Crystal  Symmetry  Functional  Remark  Magnetic moment per formula unit [μB]
shandite Sn2Co3S2  -  r²SCAN  -  1.00
rhombohedral CeBr2F  R3m, #160  r²SCAN+rVV10  -  1.0
monoclinic CuNaGe2O6  Cm, #8  r²SCAN+rVV10  the magnetic order is undecided  2.0
paracelsian-type Ga2SrSi2O8  -  r²SCAN  -  0.00
Gd2Cu2Ga  Cmce  PBE+U  another spin order may be lower  15.08
tetragonal gadolinium cuprate  I4/mmm, #139  HSE  other calculations of this phase find no net moment  13.96
trigonal SnVZrSe6  P3m1, #156  DFT-LDA  another spin order may be lower  1.10
orthorhombic cesium octahydrotriborate  Fmm2, #42  r²SCAN  -  0.00
Ca4Hf3RuO12  P4/mmm  GGA-PBEsol  another spin order may be lower  1.81
tetragonal CdBi2O2Se2  P4_2/nmc, #137  r²SCAN+rVV10  -  0.00
monoclinic Ti2NpK3Se6  C2/m, #12  r²SCAN+rVV10  -  6.0
Ir3InN  Pm-3m  r²SCAN  -  0.00
PtNi2Ga  I-4m2  DFT-LDA  -  0.00
orthorhombic PtCo2Fe  Pmmm, #47  GGA-PBEsol  another spin order may be lower  6.25
Rb2Mn2S3O12 langbeinite  -  r²SCAN+U  -  0.00
CaTi2SnO6  Amm2  HSE  -  0.00
orthorhombic W2SnHfZn2O12  Pnc2, #30  r²SCANh  -  0.00
tetragonal Pd6MgSb  P4/mmm, #123  r²SCAN  -  0.00
MgV4O10  Amm2  r²SCAN+U  -  0.00
trigonal Al3Pd2Fe  P-3m1, #164  DFT-LDA  -  0.00
Sr16Bi7PtSc7SnO48  P-1  r²SCANh  -  0.00
ZnInGaO4  R3m  r²SCAN+rVV10  -  0.00
hexagonal TiRu2Ge  P6_3/mmc, #194  r²SCAN  -  0.00
hexagonal GaGdMg  P-62m, #189  r²SCAN  other calculations of this phase find no net moment  7.08